DFT results

We ran PET-OMAD-S (machine-learned potential) on Fe3TiSi2 [P-3m1] and found that its transverse speed of sound in a polycrystal is 4.390 km/s and its elastic Debye temperature is 656.0 K. When Ba2Si [Pnma] is calculated with GW (G₀W₀@HSE06), the calculated band gap is 0.4 eV. We ran r2SCAN + spin-orbit coupling on holes in AgAlSiTe4 [I-4] and found that its highest power factor over relaxation time (300 K) is 13 ×10¹⁰ W/(m K² s), its highest power factor over relaxation time (600 K) is 33 ×10¹⁰ W/(m K² s) and its highest power factor over relaxation time (900 K) is 44 ×10¹⁰ W/(m K² s). We ran r²SCAN on Zr4TaRu5 [P4/mmm] and found that its states at Fermi level with spin-orbit coupling is 0.44 per eV per atom and its cohesive energy with spin-orbit coupling is 6.68 eV/atom. When La on Sr's site in SrSc2F8 [C2/m] (in the growth that favours it most) is calculated with r2SCAN with HSE06 band edges (remark: further charges may be stable), the formation energy with Fermi level at valence band top (charge +1) is -6.78 eV. We ran GGA-PBEsol on SnPb4Se5 [R-3m] (+2.4% uniaxial strain along [1-100]) and found that its volume is 28 Å³ per atom. When amorphous Hf29La10.2O35.9N24.9 is calculated with r2SCAN with HSE06's shift (remark: a learned potential made the glass), the calculated Tauc gap is 3.301 eV and the refractive index at 633 nm is 2.370. We ran r2SCAN+U on MgCrBO4 [Pnma] and found that its mean spins with what they induce (Cr) is 3 μB. When V2H [I41/amd] is calculated with r²SCAN, the colour CIELAB (L*) is 79, the colour CIELAB (a*) is -1, the colour CIELAB (b*) is -1 and the colour CIELAB (C*) is 2. We ran r²SCAN on the (001) surface of Zr3PbO [Cmcm] (terminated by Zr over O) and found that its work function is 3.3 eV. We ran r2SCAN+rVV10 on the (102) surface of CdSiSb2 [I-42d] and found that its surface energy is 0.6 J/m². We ran r²SCAN on Co3Ni2Ir3 [C2/m] and found that its states at the Fermi level per eV per atom of its element (Co 3d) is 1.19, its states at the Fermi level per eV per atom of its element (Ni 3d) is 0.99 and its states at the Fermi level per eV per atom of its element (Ir 5d) is 0.96. We ran rVV10 on a 2D form of Sn4PtS3Se7 [Cm] (2 layers) and found that its cleavage energy is 0.4 J/m². When a defect pair of Ca incorporated on the Hf sublattice and F incorporated on the O sublattice (Ca_Hf–F_O) in monoclinic HfO2 is calculated with PBE0 (remark: the host may rearrange around Ca_Hf–F_O(+1)), the transition level above valence band (+1/-1) is 1.33 eV. When Cu2GeTe3 [Imm2] is calculated with r2SCAN+rVV10, the plasma frequency is 1.49 eV, the rms Fermi velocity is 3.74 ×10⁵ m/s, the resistivity times mean free path is 92.2 ×10⁻¹⁶ Ω m², the lowest plasma frequency is 1.17 eV, the highest plasma frequency is 1.84 eV and the resistivity times mean free path along best axis is 66.9 ×10⁻¹⁶ Ω m². When amorphous Nb-Ti-Zr-O (cation ratio Nb:Ti:Zr = 35:35:30) is calculated with r2SCAN+rVV10 (remark: a learned potential made the glass; this method failed its lab check; its conductivities tend to be low), the Allen-Feldman thermal conductivity at 300 K is 0.954 W/(m K) and the thermal diffusivity at 300 K is 0.397 mm²/s. When K2TlDyI6 [R3] is calculated with HSE (remark: 4f levels left out), the calculated least direct gap is 3.97 eV, the calculated band gap with spin-orbit coupling is 3.56 eV and the calculated least direct gap with spin-orbit coupling is 3.64 eV. When Ba2In2O5 [Ima2] (temperature: 300) is calculated with HSE, the lattice thermal conductivity in its best direction at 300 K by the Boltzmann equation in HSE06 is 2.68 W/(m K), the mean lattice thermal conductivity with one isotope of each element at 300 K by the Boltzmann equation in HSE06 is 2.54 W/(m K), the share of the heat-carrying phonons' scattering that is by four-phonon collisions at 300 K by the Boltzmann equation in HSE06 is 10.0 %, the free path beyond which half of the heat is carried at 300 K by the Boltzmann equation in HSE06 is 39.7 nm, the lattice thermal conductivity along a at 300 K by the Boltzmann equation in HSE06 is 2.49 W/(m K) and the lattice thermal conductivity along b at 300 K by the Boltzmann equation in HSE06 is 2.46 W/(m K). We ran r²SCAN on Mg2NiZn2 [C2/c] and found that its colour CIELAB (L*) is 85, its colour CIELAB (a*) is 0.00, its colour CIELAB (b*) is -2 and its colour CIELAB (C*) is 2. We ran r²SCAN on Ag3PdF7 [Cm] (remark: without LO-TO splitting) and found that its highest zone-center phonon is 553 cm⁻¹. We ran r2SCAN with HSE06 band edges on a vacant W site (Va_W) in Ag2W2O7 [P-1] (site 2i at 0.23 0.25 0.72) and found that its unpaired electrons (charge 0) is 0.00, its unpaired electrons (charge -1) is 1, its unpaired electrons (charge -2) is 2, its unpaired electrons (charge -3) is 1 and its unpaired electrons (charge -5) is 1. When Sr3Zn4Ge4 [Immm] is calculated with r²SCAN, the colour CIELAB (L*) is 75, the colour CIELAB (a*) is -2, the colour CIELAB (b*) is -5 and the colour CIELAB (C*) is 6. We ran MS2 on LiYbTe2 [Fd-3m] and found that its hole mass (harmonic mean over directions) is 0.367 m_e. We ran r²SCAN on Y2ZnSi3 [Imm2] and found that its mean Bader charge (Y) is 1.62 e, its mean Bader charge (Zn) is -0.60 e and its mean Bader charge (Si) is -0.88 e. When C13H18O2 [P-1] is calculated with r2SCAN+rVV10, the bulk over shear modulus is 1.98, the longitudinal sound speed is 4.04 km/s, the transverse sound speed is 2.22 km/s, the mean sound speed is 2.47 km/s, the Debye temperature is 371 K and the minimum lattice thermal conductivity is 1.2 W/(m K). When NdNiSi2 [Cmcm] is calculated with r²SCAN, the interband ε2 (0.5 eV) is 33, the interband ε2 (0.75 eV) is 20, the interband ε2 (1 eV) is 15, the interband ε2 (1.25 eV) is 17, the interband ε2 (1.5 eV) is 19 and the interband ε2 (2 eV) is 18. When MnNi2Ir6 [P-1] is calculated with r²SCAN, the electrons per atom (filled shells, Mn 3d) is 5.6, the band centre from the Fermi level (filled shells, Mn 3d) is -3.03 eV, the electrons per atom (filled shells, Ni 3d) is 8.8, the band centre from the Fermi level (filled shells, Ni 3d) is -2.06 eV, the electrons per atom (filled shells, Ir 5d) is 7.9 and the band centre from the Fermi level (filled shells, Ir 5d) is -3.83 eV. When RhPt3 [I4/mmm] is calculated with r²SCAN, the resistivity times mean free path along worst axis is 5.78 ×10⁻¹⁶ Ω m² and the spin polarisation of current is 3 %. When Zn4MnSe5 [I-4] is calculated with r2SCAN+rVV10, the energy above hull is 14 meV/atom, the cohesive energy is 3.20 eV/atom and the density is 5.15 g/cm³. Experiment gives Zn0.8Mn0.2Se (alloy, wurtzite, P63mc) a density of 5.0685 g/cm³ (X-ray density, X-ray diffraction). We ran r²SCAN on TiNb2AuN [P4/mmm] and found that its permittivity at 633 nm (ε1) is 2.7 and its permittivity at 633 nm (ε2) is 27. We ran r2SCAN+rVV10 on Cs8O3Br2 [C2/m] and found that its hole mass (along c) is 3.4 m_e and its hole mass (along b) is 16 m_e. We ran r2SCAN+U on In3CrO6 [Ia-3] and found that its bulk modulus is 179 GPa.